Computed values

V2AsO6 [C2] by r2SCAN+U → unit cell volume (54 atoms) 527.6 Å³
LaBiAl2O6 [#123] by GGA-PBE → unit cell volume (10 atoms) 109.7 Å³
HfZrRe2Si2 [#189] by optB86b-vdW → unit cell volume 285.7 Å³, number of atoms in the cell 18, volume per atom 15.87 Å³
NbS2F2 [#2] by r2SCAN+rVV10 → unit cell volume 165.6 Å³, number of atoms in the cell 10, volume per atom 16.56 Å³